Calculated properties

rhombohedral Rb<sub>2</sub>LiVCl<sub>6</sub> in #166 by DFT (r2SCAN) -> spin polarisation near the Fermi level 100 %, largest spin moment on one atom 1.840 μB